{"formula": "LiO4I", "sg": "I4_1/a, #88", "case": "freestanding sheet, number of layers: 2", "xc": "MACE-MPA-0+D3(BJ) (machine-learned potential)", "cleavage energy [J/m2]": 0.30}
{"formula": "ordered Si0.5Ge0.5", "sg": "P-6m2, #187", "xc": "PBEsol", "calculated band gap E_g [eV]": 0.26, "measured": "Si0.5Ge0.5 (alloy, amorphous): optical gap 1.45 eV (film, hydrogenated a-Si,Ge:H, about 50 at.% Ge, glow discharge, Tauc plot)"}
{"formula": "CoVSiO5", "sg": "Cc, #9", "xc": "r²SCAN+U", "decomposition energy ΔE_d (compound minus competing phases) [meV/atom]": 43}
{"formula": "Pb", "sg": "I4_1/amd, #141", "xc": "PBEsol", "ρ_calc [g/cm^3]": 11.05, "⟨d_NN⟩ [Å]": 3.181, "lattice parameter a [Å]": 6.145, "lattice parameter c [Å]": 3.299, "average distance from the Pb site to its 6 nearest neighbors [Å]": 3.221, "measured": "Pb (fc cubic, Fm-3m): density 11.3 g/cm³ (293 K)"}
{"formula": "ordered Mg0.5Zn0.5O", "sg": "R-3m, #166", "case": "[1-100] axis strained uniaxially by -0.8%", "xc": "PBEsol", "Voigt–Reuss–Hill shear modulus [GPa]": 85.74, "Young's modulus E in the Hill approximation [GPa]": 221.2, "elastic strain energy [meV/atom]": 0.569, "uniaxial tensile stress (negative in compression) [GPa]": -1.968, "Poisson's ratio (Hill)": 0.290}
{"formula": "Na4Ni5O10", "sg": "C2/m", "xc": "r²SCAN+U", "remark": "the magnetic order is undecided", "maximum local magnetic moment [μB]": 1.65, "μ_0M_s [T]": 0.00, "E(lowest non-FM order) − E(FM) [meV per magnetic atom]": -1}
{"formula": "MgPbSe2", "sg": "R-3m", "xc": "PBE", "mean atomic volume [A^3/atom]": 25.7}
{"formula": "rutile SnO2", "case": "-1.5% equibiaxial strain in (001), other strain components zero", "xc": "PBEsol", "⟨d_NN⟩ [Å]": 2.034, "minimum distance from Sn to its nearest neighbors [Å]": 2.034, "maximum first-shell Sn–neighbour separation r_max [Å]": 2.060}
{"formula": "BeMn(BO3)2", "sg": "R-3, #148", "xc": "r²SCAN+U", "ρ_calc [g/cm^3]": 3.94}
{"formula": "ZnO, doped with 10^15 cm⁻³ Li, grown at 900 °C with anion share 1 and 10^−2 bar of hydrogen", "xc": "r²SCAN", "remark": "hydrogen from H2 or its compound with the anion, whichever gives it the lower chemical potential", "Fermi level at 300 K [eV]": 0.291, "acceptor level measured from the valence-band edge [eV]": 0.234, "log10 of the solubility limit in cm⁻³": 20.76, "chemical potential excess over saturation [eV]": -1.93}
{"formula": "CaCu5-type YCu5", "sg": "P6/mmm, #191", "xc": "AM05", "formation energy from the elements [eV per atom]": -0.17}
{"formula": "CsNi2Te3", "sg": "P-3m1, #164", "xc": "r²SCAN+rVV10", "net spin moment [μB per atom]": 0.00}